Computed values

Eu₂FHLi₂Te₂ (space group P2₁/m), m/n superlattice, m = 2, n = 2; GGA-PBEsol; average distance d_avg from F to the 4 nearest atoms: 2.464 angstrom; average distance d_avg from H to the 4 nearest atoms: 2.434 angstrom